DFT results

We ran r2SCAN with HSE06 band edges on ZrSi on a Ge (110) substrate and found that its n-type barrier height is 0.46 eV and its p-type barrier height is 0.19 eV.
When TaSi2 (0001) on top of ZnSnF6 (01-12) is calculated with r2SCAN+rVV10 with HSE06 band edges (remark: this method failed a lab check: a barrier's change between two metals on one substrate), the n-type barrier height is 0.50 eV and the p-type barrier height is 5.83 eV.
We ran r2SCAN+rVV10 with HSE06 band edges on the TaS2/single-layer ZrS2 contact (remark: this method failed a lab check: a barrier's change between two contacts, against spectra) and found that its n-type barrier height is 1.02 eV and its p-type barrier height is 0.970 eV.
When LaSi on a Ga2AsP (001) substrate is calculated with r2SCAN with HSE06 band edges (remark: this method failed a lab check: a barrier's change between two contacts on one III–V crystal; this method failed a lab check: a barrier's change between two nitrides or other such compounds on Si or Ge), the n-type barrier height is 0.80 eV and the p-type barrier height is 1.00 eV.
We ran r2SCAN with HSE06 band edges on LaSi2 on a c-BN (110) substrate (remark: this method failed its lab check) and found that its n-type barrier height is 1.95 eV and its p-type barrier height is 3.83 eV.
When Dy on a CdSe (10-10) substrate is calculated with r2SCAN with HSE06 band edges (remark: this method failed a lab check: a barrier's change between two contacts on one III–V crystal; this method failed a lab check: a barrier's change between two nitrides or other such compounds on Si or Ge; 4f levels left out), the n-type barrier height is -0.52 eV and the p-type barrier height is 1.94 eV.
When Co2Si (101) on top of InSe (0001) [P-6m2] is calculated with r2SCAN+rVV10 with HSE06 band edges (remark: this method failed a lab check: a barrier's change between two metals on one substrate), the n-type barrier height is 0.52 eV and the p-type barrier height is 0.58 eV.
When W (110)/HfO2 (−111) (baddeleyite type) is calculated with r2SCAN+rVV10 with HSE06 band edges, the n-type barrier height is 1.85 eV.
When Bi (0001) on top of orthorhombic perovskite BaTiO3 (010) is calculated with r2SCAN+rVV10 with HSE06 band edges (remark: this method failed a lab check: a barrier's change between two metals on one substrate), the n-type barrier height is 0.57 eV and the p-type barrier height is 2.95 eV.
We ran r2SCAN+rVV10 with HSE06 band edges on Hf2Ge (112) on top of cubic LaAlO3 (110) (remark: this method failed a lab check: a barrier's change between two metals on one substrate) and found that its n-type barrier height is 0.51 eV and its p-type barrier height is 4.35 eV.
When Cmcm ZrSi2(001) on Pnnm PtO2(010) is calculated with r2SCAN+rVV10 with HSE06 band edges (remark: this method failed a lab check: a barrier's change between two metals on one substrate), the n-type barrier height is 0.890 eV and the p-type barrier height is 1.22 eV.
We ran r2SCAN+rVV10 with HSE06 band edges on Bi (0001)/TiO2 (001) (anatase type) and found that its n-type barrier height is 0.0964 eV.
We ran r2SCAN with HSE06 band edges on Ba on an AlP (110) substrate (remark: this method failed a lab check: a barrier's change between two contacts on one III–V crystal; this method failed a lab check: a barrier's change between two nitrides or other such compounds on Si or Ge) and found that its n-type barrier height is 0.43 eV and its p-type barrier height is 1.83 eV.
When Pm-3m ErMg(110) on Ama2 Sr2GeSe4(010), fit 2 is calculated with r2SCAN+rVV10 with HSE06 band edges (remark: this method failed a lab check: a barrier's change between two metals on one substrate; 4f levels left out), the n-type barrier height is 0.133 eV and the p-type barrier height is 2.50 eV.
We ran r2SCAN with HSE06 band edges on YZn12 on a ZnSe (110) substrate (remark: this method failed its lab check) and found that its n-type barrier height is 0.53 eV and its p-type barrier height is 1.76 eV.
We ran r2SCAN+rVV10 with HSE06 band edges on Fe (110)/sinoite-type Si2N2O (110) and found that its n-type barrier height is 3.67 eV.
When BaSi6 on a Si (001) substrate, with interfacial Sb is calculated with r2SCAN with HSE06 band edges (remark: this method failed its lab check), the n-type barrier height is 0.34 eV and the p-type barrier height is 0.78 eV.
When VPt3 on an AlGaN2 (000-1) substrate is calculated with r2SCAN with HSE06 band edges (remark: this method failed its lab check), the n-type barrier height is 2.28 eV and the p-type barrier height is 1.90 eV.
We ran r2SCAN with HSE06 band edges on TaSn2 on an AlN (0001) substrate (remark: this method failed its lab check) and found that its n-type barrier height is 1.90 eV and its p-type barrier height is 3.71 eV.
When Fm-3m ErSb(100) on I-42m Cu2CdSnTe4(001) is calculated with r2SCAN+rVV10 with HSE06 band edges (remark: this method failed a lab check: a barrier's change between two metals on one substrate; 4f levels left out), the n-type barrier height is 0.00 eV and the p-type barrier height is 0.51 eV.
When Fm-3m Pt(111) on P3121 GeO2(10-11) is calculated with r2SCAN+rVV10 with HSE06 band edges (remark: this method failed a lab check: a barrier's change between two metals on one substrate), the n-type barrier height is 2.01 eV and the p-type barrier height is 3.42 eV.
When F as an interstitial at the interface of NiSi2(111) on Si(111), type B (1.95×10¹⁴ per cm²) is calculated with DFT-r2SCAN (remark: another sort of site lies lower; an idealized interface; this method failed its lab check), the n-type Schottky barrier height is 0.16 eV and the p-type Schottky barrier height is 0.62 eV.
When Fm-3m Al(111) on R-3 MgTiO3(01-12), fit 3 is calculated with r2SCAN+rVV10 with HSE06 band edges (remark: this method failed a lab check: a barrier's change between two metals on one substrate), the n-type barrier height is 0.904 eV and the p-type barrier height is 4.36 eV.
When Ru2Si on a Si (111) substrate, with interfacial Se is calculated with r2SCAN with HSE06 band edges (remark: this method failed its lab check), the n-type barrier height is 0.42 eV and the p-type barrier height is 0.70 eV.